Calculated properties

Ta3Cr8Al (P3m1, #156)
functional: r²SCAN
modulus of elasticity in shear: 93 GPa
elastic modulus: 246 GPa

BaSb2 (P2_1/m, #11)
functional: r2SCAN with spin–orbit coupling
remark: The undoped crystal's own electrons and holes change the coefficient by 10 μV/K or more up to 10²⁰ per cm³ at 300 K, up to 10²⁰ at 600 K and up to 10²⁰ at 900 K, and the second set's often at heavier doping and lower temperature too. Those values, of which some even have their sign reversed, hang on the overlap, and on giving electrons and holes the same relaxation time. r2SCAN can close a real gap
largest principal value of the undoped σ/τ tensor at 300 K: 15 ×10¹⁸ per Ω m s
largest principal value of the undoped σ/τ tensor at 600 K: 23 ×10¹⁸ per Ω m s
largest principal value of the undoped σ/τ tensor at 900 K: 35 ×10¹⁸ per Ω m s
undoped conductivity-to-relaxation-time ratio in the second most conductive principal direction at 300 K: 11 ×10¹⁸ per Ω m s
undoped conductivity-to-relaxation-time ratio in the second most conductive principal direction at 600 K: 14 ×10¹⁸ per Ω m s
undoped conductivity-to-relaxation-time ratio in the second most conductive principal direction at 900 K: 18 ×10¹⁸ per Ω m s

Ni3Au2In2(0001) (R-3m, #166), film thickness 20.0 Å
functional: WC
electron work function: 4.5 eV

CsLiLaCl5 (C2/c)
functional: r2SCAN+rVV10
me* along c: 28 mₑ